r2SCAN run on orthorhombic Mg2Ni2Al (Immm), +6.75% shear strain between [001] and [100] finished: mean distance to the nearest neighbour = 2.470 Å, shortest distance from Al to its first shell of neighbours = 2.345 Å, longest distance from Al to its first shell of neighbours = 2.345 Å
r2SCAN+rVV10 run on Sc4SiSe3 (I4/mmm) finished: bulk modulus = 88 GPa
r2SCAN run on tetragonal Ti2Mn2Rh2GeSi (P-4m2) finished: energy above hull = 115 meV/atom, cohesive energy = 5.03 eV/atom, density = 8.29 g/cm³
r2SCAN run on NbMo5Si2 (P-4m2) finished: volume = 15 Å³ per atom
HSE06 run on orthorhombic Cs2Co2PdSe4 (Fmmm) finished: calculated band gap = 1.9 eV
rVV10 run on orthorhombic SiSe2 (silicon diselenide) (C2221) finished: lattice constant a = 5.549 Å, lattice constant b = 11.54 Å, lattice constant c = 10.75 Å, density = 3.591 g/cm³, mean distance to the nearest neighbour = 2.320 Å, shortest distance from Si to another atom = 2.308 Å [measured: SiSe2 (Ibam): density = 3.65 g/cm³]
r2SCAN + spin-orbit coupling run on rhombohedral Na3Ir(NO2)6 (sodium hexanitroiridate(III)) (R-3m), valence-band holes finished: highest power factor over relaxation time (300 K) = 16 ×10¹⁰ W/(m K² s), highest power factor over relaxation time (600 K) = 20 ×10¹⁰ W/(m K² s), highest power factor over relaxation time (900 K) = 20 ×10¹⁰ W/(m K² s)
r2SCAN+U run on monoclinic Bi2CoGaO6 (Cm) finished: electrons per atom (filled shells, Ga 4s) = 0.5, band centre from the valence band top (filled shells, Ga 4s) = -5.86 eV, electrons per atom (filled shells, Ga 4p) = 0.7, band centre from the valence band top (filled shells, Ga 4p) = -3.97 eV, electrons per atom (filled shells, O 2p) = 5.0, band centre from the valence band top (filled shells, O 2p) = -2.77 eV
r2SCAN run on tetragonal CeAl4 (I4/mmm) finished: states at the Fermi level per eV per atom of its element (Ce 5d) = 0.88, states at the Fermi level per eV per atom of its element (Ce 4f) = 1.27, states at the Fermi level per eV per atom of its element (Al 3p) = 0.25
r2SCAN run on orthorhombic Ca6Pd5Sn (Immm) finished: calculated band gap = 0.0 eV
HSE06 run on trigonal MgSb4Se7 (P-3m1) finished: calculated band gap = 0.5 eV
r2SCAN run on cubic NiAlGe (F-43m), +1.6% uniaxial strain along [110] (remark: without LO-TO splitting) finished: highest zone-center phonon frequency = 294 cm⁻¹
r2SCAN+rVV10 run on trigonal Th(HPO3)2 (P-3m1) finished: layer thickness between outermost nuclei = 6.29 Å, layer strain when freed = -0.6 %, layer spacing in the crystal = 5.22 Å, shortest contact between layers = 3.05 Å
PET-OMat-S+D3(BJ) (machine-learned potential) run on orthorhombic CdZn3SeTe3 (Amm2) finished: formation energy = -0.4 eV per atom
r2SCAN run on triclinic CaAsP2(010) slab (P-1) finished: surface ionization energy = 3.8 eV
r2SCAN run on Nb5In (Cmmm) finished: states at the Fermi level = 0.78 per eV per atom